r2SCAN predicts that S4 Sn1 Sr2 (#11) has an orientationally averaged effective hole mass (harmonic average) of 0.698 m_e.
PBEsol predicts that Ca5 Mg1 Se6 (#8) (remark: doubtful) has an orientationally averaged effective hole mass (harmonic average) of 5.900 m_e.
r2SCAN predicts that Li4 Pb1 Sb2 (#166) has an orientationally averaged effective hole mass (harmonic average) of 0.424 m_e.
r2SCAN predicts that Ba1 F4 Sn1 (#123) has an orientationally averaged effective hole mass (harmonic average) of 1.804 m_e.
LDA predicts that Ba1 Cl1 Se2 Y1 (#123) has an orientationally averaged effective hole mass (harmonic average) of 0.451 m_e, an isotropic shear modulus μ (Hill approximation) of 25.58 GPa, an isotropic Young's modulus in the Voigt–Reuss–Hill (VRH) scheme of 66.28 GPa, a second-order elastic constant C11 of 120.0 GPa and a second-order elastic constant C12 of 25.13 GPa.
AM05 gives VCoGe (F-43m) (remark: doubtful) an orientationally averaged effective hole mass (harmonic average) of 1.480 m_e.
optB88-vdW predicts that I1 S1 Sc1 (#166) has an orientationally averaged effective hole mass (harmonic average) of 0.658 m_e, an isotropic shear modulus μ (Hill approximation) of 11.27 GPa, an isotropic Young's modulus in the Voigt–Reuss–Hill (VRH) scheme of 30.23 GPa, a second-order elastic constant C11 of 55.96 GPa and a second-order elastic constant C12 of 35.64 GPa.
HSE06 predicts that ordered KZr₀.₅Ti₀.₅O₃ (#8) (+1.6% strain along the [100] axis, no transverse cell relaxation) (remark: doubtful) has an orientationally averaged effective hole mass (harmonic average) of 4.705 m_e.